Task: estimate the r²SCAN + SOC result for AgTiO(AsO4) in C2/c (remark: The holes are so heavy that they may hop rather than move in bands, which the calculation assumes).
Answer: undoped Seebeck coefficient at 900 K in the density-of-states scattering model -938 μV K⁻¹

Q: What does HSE06 give for DyPdSb in P63mc?
A: The undoped Seebeck coefficient at room temperature in the density-of-states scattering model is 97 μV K⁻¹, the undoped Seebeck coefficient at 600 K in the density-of-states scattering model is 64 μV K⁻¹ and the undoped Seebeck coefficient at 900 K in the density-of-states scattering model is 50 μV K⁻¹.

Q: What does r²SCAN + SOC give for ScNbNi2Sn2 in R3m (remark: The undoped crystal's own electrons and holes change the coefficient by 10 μV/K or more up to 10¹⁹ per cm³ at 600 K and up to 10²⁰ at 900 K, and the second set's often at heavier doping and lower temperature too. Those values, of which some even have their sign reversed, hang on the gap, and on giving electrons and holes the same relaxation time. HSE06 gives these bands a gap of 0.60 eV)?
A: The undoped Seebeck coefficient at room temperature in the density-of-states scattering model is -31 μV K⁻¹, the undoped Seebeck coefficient at 600 K in the density-of-states scattering model is -166 μV K⁻¹ and the undoped Seebeck coefficient at 900 K in the density-of-states scattering model is -146 μV K⁻¹.

Q: What does HSE06 + SOC give for MgHfN2 in I41/amd?
A: The undoped Seebeck coefficient at 900 K in the density-of-states scattering model is -878 μV K⁻¹.

Q: What does r²SCAN + SOC give for In2TeSe4 in I4/m?
A: The undoped Seebeck coefficient at 900 K in the density-of-states scattering model is -891 μV K⁻¹.

Task: estimate the r²SCAN + SOC result for SbSe2 in C2/m (remark: The undoped crystal's own electrons and holes change the coefficient by 10 μV/K or more up to 10¹⁹ per cm³ at 900 K, and the second set's often at heavier doping and lower temperature too. Those values hang on the gap, and on giving electrons and holes the same relaxation time. r2SCAN usually makes a gap too narrow. HSE06 gives these bands a gap of 1.14 eV).
Answer: undoped Seebeck coefficient at 600 K in the density-of-states scattering model -661 μV K⁻¹ and undoped Seebeck coefficient at 900 K in the density-of-states scattering model -428 μV K⁻¹

Q: What does HSE06 + SOC give for ReTe2 in P-1?
A: The undoped Seebeck coefficient at 600 K in the density-of-states scattering model is 460 μV K⁻¹ and the undoped Seebeck coefficient at 900 K in the density-of-states scattering model is 360 μV K⁻¹.

Task: estimate the r²SCAN + SOC result for Ba4BiAsO in I4mm (remark: The undoped crystal's own electrons and holes change the coefficient by 10 μV/K or more up to 10¹⁸ per cm³ at 600 K and up to 10¹⁹ at 900 K, and the second set's often at heavier doping and lower temperature too. Those values hang on the gap, and on giving electrons and holes the same relaxation time. r2SCAN usually makes a gap too narrow. HSE06 gives these bands a gap of 0.70 eV).
Answer: undoped Seebeck coefficient at room temperature in the density-of-states scattering model -131 μV K⁻¹, undoped Seebeck coefficient at 600 K in the density-of-states scattering model -107 μV K⁻¹ and undoped Seebeck coefficient at 900 K in the density-of-states scattering model -91 μV K⁻¹

Q: What does HSE06 + SOC give for digallium tritelluride in I41md?
A: The undoped Seebeck coefficient at 900 K in the density-of-states scattering model is 391 μV K⁻¹.

Task: estimate the HSE06 + SOC result for 1T-platinum(IV) sulfide.
Answer: undoped Seebeck coefficient at 600 K in the density-of-states scattering model -498 μV K⁻¹ and undoped Seebeck coefficient at 900 K in the density-of-states scattering model -158 μV K⁻¹

Q: What does r²SCAN + SOC give for MgAs4 in P41212 (remark: The undoped crystal's own electrons and holes change the coefficient by 10 μV/K or more up to 10¹⁸ per cm³ at 900 K, and the second set's often at heavier doping and lower temperature too. Those values hang on the gap, and on giving electrons and holes the same relaxation time. r2SCAN usually makes a gap too narrow. HSE06 gives these bands a gap of 1.45 eV)?
A: The undoped Seebeck coefficient at 600 K in the density-of-states scattering model is -115 μV K⁻¹ and the undoped Seebeck coefficient at 900 K in the density-of-states scattering model is -226 μV K⁻¹.

Q: What does r²SCAN + SOC give for Sr2CuZn2P3 in P63/mmc (remark: The undoped crystal's own electrons and holes change the coefficient by 10 μV/K or more up to 10¹⁹ per cm³ at 600 K and up to 10²⁰ at 900 K, and the second set's often at heavier doping and lower temperature too. Those values hang on the gap, and on giving electrons and holes the same relaxation time. r2SCAN usually makes a gap too narrow. HSE06 gives these bands a gap of 0.81 eV)?
A: The undoped Seebeck coefficient at room temperature in the density-of-states scattering model is 340 μV K⁻¹, the undoped Seebeck coefficient at 600 K in the density-of-states scattering model is 215 μV K⁻¹ and the undoped Seebeck coefficient at 900 K in the density-of-states scattering model is 195 μV K⁻¹.

Task: estimate the HSE06 + SOC result for Tl2HgSnTe4 in I-42m.
Answer: undoped Seebeck coefficient at room temperature in the density-of-states scattering model -385 μV K⁻¹, undoped Seebeck coefficient at 600 K in the density-of-states scattering model -218 μV K⁻¹ and undoped Seebeck coefficient at 900 K in the density-of-states scattering model -149 μV K⁻¹

Task: estimate the r²SCAN + SOC result for Ba4AsPO in Cmcm (remark: The undoped crystal's own electrons and holes change the coefficient by 10 μV/K or more up to 10¹⁸ per cm³ at 900 K, and the second set's often at heavier doping and lower temperature too. Those values hang on the gap, and on giving electrons and holes the same relaxation time. r2SCAN usually makes a gap too narrow. HSE06 gives these bands a gap of 1.19 eV).
Answer: undoped Seebeck coefficient at 600 K in the density-of-states scattering model -646 μV K⁻¹ and undoped Seebeck coefficient at 900 K in the density-of-states scattering model -487 μV K⁻¹

Task: estimate the HSE06 + SOC result for BiS2 in C2/m.
Answer: undoped Seebeck coefficient at 600 K in the density-of-states scattering model -482 μV K⁻¹ and undoped Seebeck coefficient at 900 K in the density-of-states scattering model -260 μV K⁻¹

Q: What does r²SCAN + SOC give for BaAg2GeSe2S2 in C2 (remark: The undoped crystal's own electrons and holes change the coefficient by 10 μV/K or more up to 10¹⁸ per cm³ at 900 K, and the second set's often at heavier doping and lower temperature too. Those values hang on the gap, and on giving electrons and holes the same relaxation time. r2SCAN usually makes a gap too narrow. HSE06 gives these bands a gap of 1.29 eV)?
A: The undoped Seebeck coefficient at 600 K in the density-of-states scattering model is 119 μV K⁻¹ and the undoped Seebeck coefficient at 900 K in the density-of-states scattering model is 100 μV K⁻¹.